Computed values

According to r2SCAN+rVV10, I41md TaAs(103) on I-42d ZnCN2(110) has a shortest distance across of 2.19 Å and an interface dipole of -0.60 eV.

According to r2SCAN+rVV10, Im-3m Cr(100) on P4/nmm AgLaOS(001) has a shortest distance across of 2.71 Å and an interface dipole of 0.444 eV.

According to r2SCAN+rVV10, I-42d ZnCN2(110) with a C2/m CuAl(11-2) overlayer has a shortest distance across of 1.96 Å and an interface dipole of -0.01 eV.

At the r2SCAN+rVV10 level, P63/mmc BN(0001) with a P-6m2 MoP(10-11) overlayer shows a shortest distance across of 2.61 Å and an interface dipole of 0.696 eV.

At the r2SCAN+rVV10 level, I4/mcm Ta2Ni(101) on Pnma Sb2S3(101) shows a shortest distance across of 2.25 Å and an interface dipole of -0.79 eV.

According to r2SCAN+rVV10, Fd-3m MgIn2S4(100) with a P63/mmc Er(10-10) overlayer has a shortest distance across of 2.65 Å and an interface dipole of -1.36 eV.

According to r2SCAN+rVV10, Pm-3m HfIr3(100) on P-31m BaSb2O6(10-12), fit 2 has a shortest distance across of 2.04 Å and an interface dipole of 1.02 eV.

At the r2SCAN+rVV10 level, Fm-3m CdO(100) with a Pm-3n Nb3Sn(100) overlayer shows a shortest distance across of 1.88 Å and an interface dipole of -0.25 eV.

According to r2SCAN+rVV10, Fm-3m Cs2GeF6(111) with an Im-3m K(111) overlayer, lattice match 2 has a shortest distance across of 2.64 Å and an interface dipole of 1.32 eV.

According to r2SCAN+rVV10, I-42d CuPN2(101) with a P4/mmm TiAl(110) overlayer has a shortest distance across of 1.91 Å and an interface dipole of -0.48 eV.

According to r2SCAN+rVV10, Pnnm In4Se3(100) with a Pnma Ir2Si(001) overlayer, lattice match 2 has a shortest distance across of 2.56 Å and an interface dipole of 0.618 eV.

At the r2SCAN+rVV10 level, Fm-3m PbS(100) with an I4/mcm W5Si3(100) overlayer shows a shortest distance across of 2.37 Å.